DFT results

PBEsol+DMFT gives monoclinic Fe9Mn3NiPt2 (Cm, #8) a γel of 223.8 mJ/(mol K²).

PBEsol+DMFT gives orthorhombic Al3PtRhRu (Amm2, #38) a γel of 3.090 mJ/(mol K²).

PBEsol+DMFT predicts that monoclinic AlCo3Cu3 (Cm, #8) has a γel of 57.638 mJ/(mol K²).

GGA-PBEsol predicts that orthorhombic Hf2O6PbSr (Imm2, #44) has a minimum optical phonon frequency ω_min at the Γ point (imaginary modes negative) of 40.84 1/cm, a coefficient of linear expansion at 300 K averaged over the three principal axes of 9.544 ppm/K, a Grüneisen coefficient at a temperature of 300 K of 1.879, a heat capacity Cp at 300 K of 211.2 J/(mol K), a standard entropy at 298.15 K of 270.6 J/(mol K) and a mean electronic dielectric constant ε∞ of 5.390.

r2SCAN meta-GGA gives vuagnatite (AlCaHO5Si) a constant-volume heat capacity at 50 K of 7.2 J/(mol K), a constant-volume heat capacity at 100 K of 37.8 J/(mol K), a constant-volume heat capacity at 200 K of 96.3 J/(mol K), a constant-volume heat capacity at 298 K of 135.0 J/(mol K), a constant-volume heat capacity at 600 K of 186.3 J/(mol K) and a constant-volume heat capacity at 1000 K of 206.1 J/(mol K).

r2SCAN meta-GGA gives MgRhCu2 (I-4m2) a hull distance of 84 meV atom⁻¹, an atomisation energy per atom of 3.88 eV/atom, a Fermi-level density of states of 0.41 per eV per atom, a bare Sommerfeld coefficient of 3.92 mJ/(mol K²) and a ρ of 7.94 g/cm^3.

r2SCAN meta-GGA predicts that cubic Ba3In4Pd4 (I-43m, #217) has a hull distance of 53 meV atom⁻¹, an atomisation energy per atom of 3.56 eV/atom, a Fermi-level density of states of 0.50 per eV per atom, a bare Sommerfeld coefficient of 12.9 mJ/(mol K²) and a ρ of 7.26 g/cm^3.

r2SCAN meta-GGA predicts that orthorhombic PtRu5 (Amm2, #38) has a hull distance of 20 meV atom⁻¹, an atomisation energy per atom of 6.19 eV/atom, a Fermi-level density of states of 0.73 per eV per atom, a bare Sommerfeld coefficient of 10.38 mJ/(mol K²), a ρ of 14.07 g/cm^3 and a formation energy with SOC of 0.006 eV/atom.